Ta2NiGe (space group P21/m), (100) surface, 9.6 Å film; MACE-MPA-0 (machine-learned potential); specific surface energy 2.40 J/m2